At the optPBE-vdW level, Mg4La4BiSb3O2 [Amm2] shows a conventional cell volume (Z = 2) of 674.2 Å³.
At the PET-OMat-S (machine-learned potential) level, NaLi2AcBi2 [P-3m1] shows a conventional cell volume (Z = 1) of 166.1 Å³.
At the CHGNet 0.3.0 (machine-learned potential) level, MgZnS2 [Pmc2_1] shows a unit cell volume of 173.3 Å³ and a number of formula units Z of 2.
According to GGA-PBEsol, Pb2Mg3S4Se [R3m] has a cell volume V (hexagonal axes, 30 atoms) of 817.2 Å³.